Simulation summary

| Formula | Space group | Method | Result |
|---|---|---|---|
| titanium molybdenum nitride TiMo$_3$N$_4$ | #187 | DFT (PBEsol) | unit cell volume 77.71 Å³; number of atoms in the cell 8; volume per atom 9.713 Å³ |
| C$_5$H$_4$N$_4$O | #14 | r²SCAN+rVV10 | unit cell volume 529.2 Å³; number of atoms in the cell 56 |
| 2H-molybdenum disulfide | #194 | rev-vdW-DF2 | unit cell volume (6 atoms) 107.5 Å³; volume per atom 17.92 Å³ |
| CaPtSiGe2 | I4mm | DFT (LDA) | unit cell volume 185.0 Å³; number of atoms in the cell 10 |